tetragonal In(101)/cubic ThRh₃(110), fit 4 was studied in r2SCAN+rVV10, where its work of separation equals 3.33 J/m^2, its d_min (film–substrate) equals 2.60 Å and its ΔΦ (film relative to the substrate) equals -0.300 eV.

hexagonal hafnium diboride(0001) (Hf-terminated, with 2 B beneath and, on the other side, terminated by 2 B, with Hf beneath) was studied in r²SCAN, where its average surface energy of the two slab faces equals 4.13 J/m^2 and its average isotropic surface stress (positive = tensile) equals 0.8 N/m.

Within r²SCAN, CoIr (space group C2/m) is found to have a stiffness matrix element C44 of 121 GPa, a stiffness matrix element C55 of 153 GPa, a stiffness matrix element C66 of 122 GPa, a stiffness matrix element C15 of 36.6 GPa, a stiffness matrix element C25 of -7.2 GPa and a stiffness matrix element C35 of 14.7 GPa.

Ba₂PO₃N (space group Pnma) was studied in r²SCAN, where its root mean square displacement (RMSD) of O along the crystallographic a axis at 298 K equals 0.104 Å, its root-mean-square displacement of oxygen atoms along b at 298 K equals 0.115 Å, its rms vibrational amplitude of oxygen in the c direction at 298 K equals 0.118 Å, its root mean square displacement (RMSD) of N along the crystallographic a axis at 298 K equals 0.094 Å, its root-mean-square displacement of nitrogen atoms along b at 298 K equals 0.111 Å and its rms vibrational amplitude of nitrogen in the c direction at 298 K equals 0.082 Å.

Within r²SCAN, PtAuBi (space group F-43m) is found to have a mean Pt Bader volume of 21.2 Å³, a mean Au Bader volume of 23.6 Å³ and a mean Bi Bader volume of 23.0 Å³.

Ga4Se3S (space group P63mc) (+1.2% uniaxial strain along [1-100]) was studied in r2SCAN+D3(BJ), where its unit cell dimension a equals 3.742 Å, its mass per unit volume equals 4.757 g/cm³, its nearest-neighbor distance averaged over all atoms equals 2.421 Å, its distance from selenium to the closest atom in its first coordination shell equals 2.445 Å, its longest Se bond length in the first coordination shell equals 2.456 Å and its mean transverse normal strain equals -0.248 %.

Within r²SCAN, Ni₇GaAs₂ (space group I4/mmm) is found to have a density of states within about 0.2 eV of the Fermi energy of 0.438 states/eV per atom.

Within r2SCAN+rVV10, Ba4IrSe (space group C2/m) is found to have a plasma frequency ω_p of 1.67 eV, a Fermi velocity v_F (rms) of 3.19 ×10⁵ m/s, a ρ_0 × λ of 58.6 ×10⁻¹⁶ Ω m², a smallest principal plasma frequency of 1.17 eV, an ω_p,max of 1.91 eV and a best-axis ρλ of 45.2 ×10⁻¹⁶ Ω m².